Calculated properties

- trigonal ordered Cd0.5Zn0.5Se0.25Te0.75 (P3m1, No. 156): vdW-DF3-opt1 (remark: doubtful: the gap is so narrow that the bands may be crossed or inverted) theoretical smallest direct gap 0.117 eV
- Zn2AsN3 (Cmc21): PBEsol transverse speed of sound in a polycrystal 3.753 km/s, elastic Debye temperature 553.0 K
- Y5HfP6 (C2/m), (010) surface, 11.7 Å film: r²SCAN mean distance to the nearest neighbour 2.708 Å, distance between the film's outermost nuclei 9.857 Å, shortest distance between two atoms 2.638 Å
- tetragonal Nb2Se (P4/nmm, No. 129): rVV10 lowest optical phonon at the zone centre (negative if imaginary) 51.06 cm⁻¹
- tetragonal La5GeBi4 (I4/m, No. 87): r2SCAN+rVV10 permittivity at 633 nm (ε1) 6.0, permittivity at 633 nm (ε2) 8.8
- Pm-3m NdB6(111) on P3121 AlAsO4(0001): r2SCAN+rVV10 shortest distance across 1.54 Å, interface dipole 0.33 eV
- Sr2ZnO3 (Pnma), F on O's site, site 4c at 0.17 0.25 0.77: r2SCAN with HSE06 band edges (remark: further charges may be stable) unpaired electrons (charge +1) 0.00, unpaired electrons (charge 0) 1
- Nb (Fd-3m): LDA (VWN) density of states within about 0.4 eV of the Fermi level 1.072 states/eV per atom
- rhombohedral nickel dioxide (R-3m, No. 166), at 600 K: r2SCAN+U+rVV10 lattice thermal conductivity 120 W/(m K), isotopically pure lattice thermal conductivity 130 W/(m K), lattice thermal conductivity in 100 nm grains 66 W/(m K), lattice thermal diffusivity 31 mm²/s, isochoric heat capacity 3.78 MJ/(m³ K), heat capacity weighted anharmonic linewidth percent of frequency 0.47
- monoclinic Al7Ga4Mg3 (C2/m, No. 12): r²SCAN volume 18.2 Å³/atom
- monoclinic RaNaBO3 (C2/m, No. 12): r²SCAN electrons per atom (filled shells, B 2p) 1.1, band centre from the valence band top (filled shells, B 2p) -3.75 eV, electrons per atom (filled shells, O 2p) 5.2, band centre from the valence band top (filled shells, O 2p) -2.12 eV
- tetragonal NiPt2Fe (P4/mmm, No. 123), +1% biaxial strain in the (001) plane: HSE06 lowest optical phonon at the zone centre (negative if imaginary) 104.0 cm⁻¹